{"compound": "polar orthorhombic zirconium oxide", "method": "r2SCAN meta-GGA", "specific heat c at room temperature [kJ/(kg K)]": 0.466}
{"compound": "perovskite SrBiO3", "method": "r2SCAN meta-GGA", "specific heat c at room temperature [kJ/(kg K)]": 0.321}